Within r²SCAN+U, monoclinic PtMnCuO6 [C2/c] is found to have a DOS spin polarization at EF of -94 %.